DFT (PBEsol) run on Cu₃Fe₂Ni₃ (space group Cmmm, orthorhombic) finished: mean distance from Fe to its 12 nearest neighbours = 2.499 Å